First-principles data

Within r2SCAN meta-GGA, Sr6Y2Al4O15 (C2) is found to have a distance to the convex hull of 0.0 meV per atom, an E_coh of 6.16 eV/atom and a theoretical density of 4.50 g/cm3.
the SrSnO3(001)–Pd(111) interface was studied in r2SCAN+rVV10, where its equilibrium interfacial distance d_0 equals 1.66 Å.
Within HSE06 hybrid DFT, NbWRuC3 (Amm2) is found to have a density of states N(E) averaged over approximately E_F ± 0.2 eV of 0.184 states/eV per atom.
Zr3Cu2Al4 (C2/m) was studied in r2SCAN meta-GGA (remark: metallic, and in good metals electrons carry most of the heat), where its B/G ratio equals 1.50, its longitudinal elastic wave velocity (v_l) equals 6.49 km s⁻¹, its transverse speed of sound equals 3.86 km s⁻¹, its mean sound velocity v_m equals 4.27 km s⁻¹, its Debye temperature equals 493 K and its minimum phonon thermal conductivity equals 1.2 W/m·K.
Cs3Ca2Br4Cl3 (Immm) was studied in r2SCAN with spin–orbit coupling, where its magnitude of the valence-band spin splitting equals 0.00 meV, its VB spin-splitting coefficient α equals 0.00 eV Å, its conduction-band spin splitting equals 0.00 meV and its conduction band spin splitting parameter α_c equals 0.00 eV Å.
Within MACE-MPA-0 (machine-learned potential), TiCoPtGa (I-4m2) (at 8 GPa) is found to have a lowest q = 0 optical phonon frequency ν_opt (minus sign if imaginary) of 125.6 cm⁻¹.
lanthanum ferrite (LaFeO3) (R-3c) (FM configuration) was studied in r2SCAN meta-GGA, where its magnetization M equals 0.98 μB per atom. As measured, LaFeO3 (orthorhombic perovskite, Pnma) has a saturation moment per atom of 0.0088 μB (single crystal, in a saturating field, weak ferromagnetic moment of canted antiferromagnet).
Within r2SCAN+rVV10, beta-K2Te2 (P63/mmc) is found to have a G-modulus of 7.3 GPa, a Young's modulus of 18.9 GPa, a Poisson ratio of 0.29, a theoretical density of 3.41 g/cm3, a hydrostatic bulk modulus of 14.5 GPa and a universal anisotropy of 0.64.
Within r2SCAN+rVV10, hexagonal GaN(10-10) on a rhombohedral NaRhO2(0001) substrate is found to have a W_sep of 1.10 J m-2, a closest atomic contact across the interface of 2.52 Å and an interface dipole barrier of 1.68 eV.
Within r2SCAN meta-GGA, LaY15O24 (C2) is found to have a maximum e_33 over all directions of 0.10 C/m², a largest longitudinal piezoelectric modulus d of 0.5 pC/N, a maximum shear piezoelectric charge constant of 0.9 pC/N, an abs(d_h) of 0.4 pC/N, a largest longitudinal piezoelectric voltage constant of 4.3 mV m/N and a highest electromechanical coupling constant K² (thickness mode) of 0.0 %.
orthorhombic gallium(III) selenide was studied in HSE06 hybrid DFT, where its calculated minimum direct band gap equals 1.58 eV and its calculated E_g (with SOC) equals 1.48 eV. Experimentally, Ga2Se3 (α, sphalerite, F-43m) has a smallest direct gap of 2.1 eV. Experimentally, Ga2Se3 (β, Cc) has a band gap of 1.96 eV (300 K, indirect, electroabsorption).
Within DFT (PBEsol), ordered Ba0.5Ca0.5CuP (P-3m1) is found to have a ΔE_f of -0.84 eV/atom.
Within r2SCAN meta-GGA, Ca2Pd4GeSb3 (P-4m2) is found to have an electron occupation of the 5s subshell per antimony atom of 1.6, a centre of gravity of the occupied Sb 5s states with respect to the Fermi energy of -9.85 eV, an electron occupation of the 5p subshell per antimony atom of 3.7 and a centre of gravity of the occupied Sb 5p states with respect to the Fermi energy of -3.39 eV.
Within HSE06 hybrid DFT, Ta_i diffusion in aluminum arsenide (AlAs) (F-43m) (zinc-blende, q = +2, unpaired electrons: 3) (remark: If the spin changes on the way, to 1 unpaired electrons, the barrier in r2SCAN could be as low as 2.27 eV; If the spin changes on the way, to 1 unpaired electrons, the barrier in HSE06 could be as low as 2.34 eV) is found to have a migration barrier for 3D percolation of 2.54 eV.
Within r2SCAN+rVV10 with HSE06 band edges, substitutional Co on the Sn site (Co_Sn) in tin telluride (SnTe) (Pnma) (optimal growth conditions for forming the defect) is found to have a ΔH_f (E_F = E_VBM + E_g/2) of 1.43 eV.
Within rVV10, C4Cl3CoO4Ge (R3) (pressure: 0.5 GPa) (remark: doubtful) is found to have a direction-averaged hole mass m_h (harmonic mean) of 7.126 m₀.